{"formula": "orthorhombic HgCd₄Se₄Te", "sg": "Imm2, #44", "xc": "DFT (r2SCAN)", "volume of the unit cell [Å³]": 604.0, "number of atoms in the cell": 20, "volume per atom [Å³]": 30.20}